DFT (r2SCAN) run on AgCuAl2S4 (No. 82) finished: modulus of rigidity (G) = 28 GPa, Young's modulus (Y) = 76 GPa
DFT (r2SCAN) run on Y2Mg3Ag2 (No. 12) finished: modulus of rigidity (G) = 25.8 GPa, Young's modulus (Y) = 67.4 GPa, Poisson's ratio (μ) = 0.30, ρ = 4.75 g/cm³, bulk modulus (K) = 57.1 GPa, universal anisotropy index (5G_V/GR + KV/KR − 6) = 0.75